Formula	lab value	Functional	Average linear thermal expansion coefficient at 100 K [ppm/K]	Average linear thermal expansion coefficient at 200 K [ppm/K]	Average linear thermal expansion coefficient at room temperature [ppm/K]	Average linear thermal expansion coefficient at 400 K [ppm/K]	Average linear thermal expansion coefficient at 500 K [ppm/K]	Average linear thermal expansion coefficient at 700 K [ppm/K]
B2 NiAl	linear thermal expansion coefficient = 15.3 10⁻⁶/K (mean up to 1000 C)	DFT (r2SCAN)	5.8	9.9	11.4	12.0	12.3	12.6